First-principles data

According to PET-MAD-S 1.6 (machine-learned potential), Fr3CsH4O4 (P1) has a unit-cell volume of 233.2 Å³, a number of formula units Z of 1 and a volume per atom of 19.43 Å³.
At the r²SCAN level, OsNbO4 (P21/c) shows a unit cell volume (Z = 4) of 267.6 Å³.
At the r²SCAN level, Li4PdH4 (I4/m) shows a unit cell volume of 160.4 Å³, a number of formula units Z of 2 and a volume per atom of 8.910 Å³.
According to MACE-MPA-0 (machine-learned potential), AgPdSn2 (P-3m1) has a cell volume of 89.87 Å³ and a number of formula units Z of 1.